DFT results

formula	space group	theory	energy of adsorption of NH3 from the D4-corrected HSE06 hybrid functional [eV]
SrBe3O4(10-11) slab	P-62c	the study of adsorption in HSE06+D4 (starting from r²SCAN's structures)	-1.87